MgGeSb2 [I-42d] by HSE06 + SOC => intrinsic a-axis thermopower at 600 K -204 μV K⁻¹, intrinsic a-axis thermopower at 900 K -116 μV K⁻¹, undoped c-axis Seebeck coefficient at 600 K 21 μV K⁻¹, undoped c-axis Seebeck coefficient at 900 K -14 μV K⁻¹
VPdPt [Cmcm] by r²SCAN => d ln μ/d ln V of the magnetic moment μ 2.07, bulk modulus B 204 GPa